DFT results

crystal & space group & theory & magnetic moment [μB per formula unit] \\
\hline
LiNi₂P₂ & I4/mmm, No. 139 & r²SCAN & 0.00 \\